Simulation summary

At the rSCAN level, Pb4BeSSe4 [#87] (remark: doubtful: it includes the strain energy of another functional's geometry) shows a formation energy of -0.55 eV/atom.
According to DFT-PBEsol, La2CaSe4 [#227] (lattice fixed to that of SrLa2Se4) has a lowest optical phonon at the zone centre (negative if imaginary) of 34.51 cm⁻¹, a mean electronic relative permittivity of 5.497, a long-wavelength refractive index (mean over directions) of 2.345 and a birefringence (extraordinary less ordinary index) of 0.000.
According to HSE06 + spin-orbit coupling, As2TeSe2 [#166] has a undoped conductivity over relaxation time (300 K) of 0.00021 ×10¹⁸ per Ω m s, a undoped conductivity over relaxation time (600 K) of 0.087 ×10¹⁸ per Ω m s and a undoped conductivity over relaxation time (900 K) of 0.83 ×10¹⁸ per Ω m s.
According to DFT (r2SCAN), Hf2CS MAX phase [P63/mmc] has a field gradient Vzz (S) of 3.21 ×10²¹ V/m², a field gradient's asymmetry (S) of 0.00, a quadrupole coupling size (S) of 5.39 MHz and a highest NQR line (S) of 2.70 MHz.
At the DFT (r2SCAN) level, ScAgCaF6 [#102] (remark: signs depend on the cell's orientation) shows a second-harmonic coefficient (d31) of -0.42 pm/V and a second-harmonic coefficient (d33) of -0.22 pm/V.
At the DFT (r2SCAN) level, SnPb2Mg2S5 [#160] (P = 3 GPa) shows a lattice constant a of 3.905 Å, a lattice constant c of 49.27 Å, a density of 5.679 g/cm³, a mean distance to the nearest neighbour of 2.732 Å, a shortest distance from Pb to its first shell of neighbours of 2.903 Å and a longest distance from Pb to its first shell of neighbours of 2.934 Å.
According to DFT (r2SCAN), Au2Y3Si4 [#12] has an elastic constant (C46) of -10.0 GPa.
According to r2SCAN+rVV10 with HSE06 band edges, H at an interstitial site in ordered Cd0.5Zn0.5Se [#122] (growth conditions most conducive to defect formation) has a formation energy with Fermi level in mid gap of 1.70 eV.
At the DFT (r2SCAN) level, B migration by the vacancy mechanism in Y2O3 [Ia-3] (bixbyite, on Y's site, paired with a vacancy of Y, charge -3) shows a migration barrier (in all three dimensions) of 2.48 eV and a top of the highest hop in which the guest moves of 2.45 eV.
At the DFT (r2SCAN) level, Na4Ag2BiP [Amm2] shows an energy above hull of 18 meV/atom, a cohesive energy of 2.34 eV/atom, a density of 4.65 g/cm³ and a formation energy with spin-orbit coupling of -0.373 eV/atom.
At the MACE-MPA-0 (machine-learned potential) level, tetragonal barium metaplumbate [#140] (under biaxial strain of -1% in the (100) plane) shows a lowest optical phonon at the zone centre (negative if imaginary) of -69.60 cm⁻¹.
At the DFT (r2SCAN) level, Sr6K(10-10) [#148] shows a work function of 2.53 eV.